Au3AgLa4 (Pm, #6) was studied in SevenNet-l3i5 (machine-learned potential), where its conventional cell volume equals 227.0 Å³ and its number of formula units Z equals 1.
CdMgTe2 (I-42d, #122) was studied in PET-OMat-S (machine-learned potential), where its unit-cell volume equals 566.7 Å³, its number of formula units Z equals 4 and its volume per atom equals 35.42 Å³.
Within PBE, MoW (Cmmm, #65) is found to have a unit cell volume of 63.85 Å³ and a number of atoms in the cell of 4.
NiCuF4 (Cmmm, #65) was studied in SevenNet-0 (machine-learned potential), where its unit cell volume (12 atoms) equals 139.7 Å³ and its volume per atom equals 11.64 Å³.
InNi2Sc2 (P4/mbm, #127) was studied in PBEsol, where its unit cell volume (10 atoms) equals 164.8 Å³.
Within PBEsol, Ga4InN2As3 (R3m, #160) is found to have a conventional cell volume (hexagonal axes) of 563.8 Å³ and a number of atoms in the cell of 30.
Within r2SCAN, AlPt2Y2 (Immm, #71) is found to have a unit-cell volume of 207.7 Å³ and a number of formula units Z of 2.
Within PET-OMat-S (machine-learned potential), ZnHg3CdS5 (R3m, #160) is found to have a volume of the conventional unit cell (hexagonal axes) of 762.2 Å³ and a number of atoms in the cell of 30.
Within r2SCAN, TiSc2SrS6 (P212121, #19) is found to have a conventional cell volume of 1742 Å³ and a number of atoms in the cell of 80.
A15 Mo3Pt (Pm-3n) was studied in PBEsol, where its unit cell volume equals 121.9 Å³ and its number of formula units Z equals 2.
Na4ZnP2 (R-3m) was studied in PET-OMat-S (machine-learned potential), where its unit cell volume (hexagonal axes, 21 atoms) equals 530.8 Å³.
Within rev-vdW-DF2, CuSn3O4 (P4mm) is found to have a unit-cell volume of 133.7 Å³ and a number of formula units Z of 1.